Formula	Space group	Functional	DMFT absorption onset (α = 5 μm⁻¹) in the insulating state [eV]	DMFT absorption coefficient at 633 nm [per μm]	DMFT-calculated reflectivity R at λ = 633 nm [%]	Paramagnetic band gap in the DMFT optical calculation [eV]	Fraction of incident solar energy absorbed by the 200 nm insulating layer in DMFT [%]
Y2FeSbO7	Imma	PBEsol+DMFT at 600 K with no U on the anions	3.7	0.5	14	1.4	13